[DFT-r2SCAN] orthorhombic Au2Ca (Imma): formation energy per atom = -0.76 eV atom⁻¹
[PBE0] Tl4Nb2S11 (P-1): formation energy per atom = -0.65 eV atom⁻¹
[DFT-r2SCAN] orthorhombic B6K3Nb2O18Ta (Pmn2_1): formation energy per atom = -2.72 eV atom⁻¹
[r²SCAN+rVV10] C20H18CdN2O10 (P-1): formation energy per atom = -0.40 eV atom⁻¹
[r²SCAN+rVV10] hexagonal Au3Bi3Sr (P6_3/m): formation energy per atom = -0.37 eV atom⁻¹
[DFT-HSE06] rhombohedral Cu3Sr (R-3m) (remark: doubtful: it includes the strain energy of another functional's geometry): formation energy per atom = -0.05 eV atom⁻¹
[PET-OMat-S+D3(BJ) (machine-learned potential)] rhombohedral BeCs4Sb2 (R-3m): formation energy per atom = -0.32 eV atom⁻¹
[DFT-r2SCAN] rhombohedral Ge2S3SeSn2 (R-3m): formation energy per atom = -0.25 eV atom⁻¹
[r²SCAN+rVV10] tetragonal Hg2SeTe (P-4m2): formation energy per atom = -0.18 eV atom⁻¹
[DFT-r2SCAN] YTi2Rh3 (P4/mmm): formation energy per atom = -0.84 eV atom⁻¹
[DFT-PBEsol] hexagonal Al3CTi5 (P6_3/mcm): formation energy per atom = -0.45 eV atom⁻¹
[r²SCAN+rVV10] MgPd2Sb (Fm-3m): formation energy per atom = -0.59 eV atom⁻¹
[DFT-r2SCAN] trigonal C7Ta12 (P31m): formation energy per atom = -0.63 eV atom⁻¹
[r²SCAN-L] hexagonal Ag2GeSiY2 (P-6m2), 1/1 superlattice (remark: doubtful: it includes the strain energy of another functional's geometry): formation energy per atom = -0.54 eV atom⁻¹
[rev-vdW-DF2] hexagonal Hf5Sn3 (P6_3/mcm): formation energy per atom = -0.40 eV atom⁻¹
[vdW-DF-cx] orthorhombic Ge4PoSTe2 (Fmm2): formation energy per atom = -0.15 eV atom⁻¹
[DFT-r2SCAN] monoclinic HfN4NbY2 (P2/m): formation energy per atom = -1.76 eV atom⁻¹
[DFT-r2SCAN] YbZnIn (P63/mmc): formation energy per atom = -0.48 eV atom⁻¹
[DFT-r2SCAN] La4Ni3Al16 (P4/mmm): formation energy per atom = -0.43 eV atom⁻¹
[DFT-r2SCAN] LaPd2Ga (Pnma): formation energy per atom = -0.90 eV atom⁻¹
[DFT (LDA)] trigonal Cd3La2Y (P-3m1) (remark: doubtful: it includes the strain energy of another functional's geometry): formation energy per atom = -0.31 eV atom⁻¹
[DFT-r2SCAN] orthorhombic Al5Rh6Ti (Cmmm): formation energy per atom = -1.13 eV atom⁻¹
[r²SCAN+rVV10] rhombohedral I6InNaTl2 (R3): formation energy per atom = -0.79 eV atom⁻¹
[DFT-r2SCAN] rhombohedral AsInSeZn (R3m): formation energy per atom = -0.57 eV atom⁻¹